Computed values

* hexagonal intermetallic NiZn15 (P-6m2, hexagonal): r2SCAN Re(ε) at 633 nm -14, imaginary dielectric function ε_2(633 nm) 45